Computed values

compound  theory  remark  result
R-3m ScAlCO(01-12) on Ia-3 Sc2O3(100)  r2SCAN+rVV10  -  work of separation 1.92 J/m²; shortest distance across 1.80 Å; interface dipole 1.21 eV
InSb(110) [F-43m] on top of KLuS2(0001) [R-3m]  r2SCAN+rVV10  -  work of separation 0.21 J/m²; shortest distance across 3.53 Å; interface dipole 2.21 eV
Hf5Si3(0001) [P63/mcm] on top of PtTe(0001) [R-3m]  r2SCAN+rVV10  -  work of separation 2.10 J/m²; shortest distance across 2.75 Å; contact potential -1.62 eV
GeTe(11-20) [R3m] on top of BaMg2P2(10-11) [P-3m1]  r2SCAN+rVV10  -  work of separation 0.63 J/m²; shortest distance across 2.42 Å; interface dipole 1.28 eV
HfO2(100) [P42/nmc] on top of SrZrN2(10-14) [R-3m]  r2SCAN+rVV10  -  work of separation 2.03 J/m²; shortest distance across 2.15 Å; interface dipole 1.33 eV
ScRh3(110) [Pm-3m] on top of SnSb2Te4(0001) [R-3m]  r2SCAN+rVV10  this method failed a lab check: work of separation  work of separation 2.54 J/m²
CuZn(110)/AlF3(01−12) (rhombohedral trifluoride structure) interface  r2SCAN+rVV10  this method failed a lab check: a work of adhesion's change between two substrates  work of separation 0.34 J/m²; work of adhesion (at most twice the metal's surface energy) 0.34 J/m²; contact angle 142 degrees
Fm-3m Co2FeSi(110) on Fm-3m Co2FeAl(110)  r2SCAN+rVV10  -  work of separation 5.64 J/m²; shortest distance across 2.36 Å; contact potential 0.0565 eV